Q: What does r2SCAN give for Ti<sub>2</sub>Pt<sub>9</sub>Ga (space group P4/mmm)?
A: The R(450 nm) is 63 %, the R(550 nm) is 63 %, the R(633 nm) is 60 % and the R(650 nm) is 59 %.

Q: What does r²SCAN+rVV10 give for La2YScO (space group P4/mmm)?
A: The R(450 nm) is 58 %, the R(550 nm) is 59 %, the R(633 nm) is 62 % and the R(650 nm) is 62 %.

Task: estimate the r²SCAN+rVV10 result for TaWS<sub>4</sub> (space group Amm2).
Answer: R(450 nm) 33 %, R(550 nm) 30 %, R(633 nm) 26 % and R(650 nm) 25 %

Q: What does r2SCAN give for Ni<sub>3</sub>AuBi<sub>8</sub> (space group R-3)?
A: The R(450 nm) is 68 %, the R(550 nm) is 68 %, the R(633 nm) is 68 % and the R(650 nm) is 69 %.

Task: estimate the r2SCAN result for γ-Ni<sub>31</sub>Si<sub>12</sub>.
Answer: R(450 nm) 47 %, R(550 nm) 55 %, R(633 nm) 58 % and R(650 nm) 59 %

Q: What does r2SCAN give for Au4Zn3 (space group R-3m)?
A: The R(450 nm) is 71 %, the R(550 nm) is 78 %, the R(633 nm) is 88 % and the R(650 nm) is 89 %.

Q: What does r2SCAN give for LaIr2Si4 (space group Pnma)?
A: The R(450 nm) is 48 %, the R(550 nm) is 45 %, the R(633 nm) is 44 % and the R(650 nm) is 44 %.

Task: estimate the r2SCAN result for CuInTiSe<sub>3</sub> (space group Cmcm).
Answer: R(450 nm) 37 %, R(550 nm) 43 %, R(633 nm) 47 % and R(650 nm) 47 %